First-principles data

| Formula | Space group | Functional | Result |
|---|---|---|---|
| C5H4O2N2 | P21/m | r²SCAN+rVV10 | m* of holes at 11° from the normal to (001) 5.8 m_0; hole effective mass along the b axis 23 m_0; m_h* (11° from a) 27 m_0 |
| VBaKO4 | Pnma | r²SCAN | c-axis hole effective mass 3.6 m_0; hole effective mass along the b axis 4.3 m_0; effective mass of holes in the a direction 5.3 m_0 |
| Cu2YDyO2Se2 | P4mm | r²SCAN | m_h* (ab plane) 0.63 m_0; c-axis hole effective mass 3.0 m_0 |
| CoAgKBr4 | I-4 | r²SCAN+U+rVV10 | m_h* (ab plane) 3.0 m_0; c-axis hole effective mass 2.5 m_0 |
| HfMn2Se4 | P4122 | r²SCAN | m_h* (ab plane) 0.66 m_0; c-axis hole effective mass 3.1 m_0 |
| CoNiZnF6 | P-31c | r²SCAN+U | m_h* (ab plane) 17 m_0; c-axis hole effective mass 21 m_0 |
| AgPO3 | Pnma | r²SCAN | hole effective mass along the b axis 0.90 m_0; c-axis hole effective mass 2.4 m_0; effective mass of holes in the a direction 4.0 m_0 |
| KBe2B3O7 | Pmn21 | r²SCAN | effective mass of holes in the a direction 9.8 m_0 |
| C10H21ClN2O | P21 | r²SCAN+rVV10 | effective mass of holes in the a direction 1.6 m_0; hole effective mass along the b axis 6.9 m_0 |
| VNbMnO6 | P21/m | r²SCAN+U | c-axis hole effective mass 10 m_0; hole effective mass along the b axis 16 m_0 |
| Ba6As2PCl3 | C2/m | r²SCAN+rVV10 | m_h* (6° from a) 3.2 m_0; hole effective mass along the b axis 3.6 m_0; m* of holes at 6° from the normal to (001) 16 m_0 |
| ZrLa2Te5 | Pnma | r²SCAN+rVV10 | c-axis hole effective mass 0.30 m_0; hole effective mass along the b axis 0.37 m_0; effective mass of holes in the a direction 0.82 m_0 |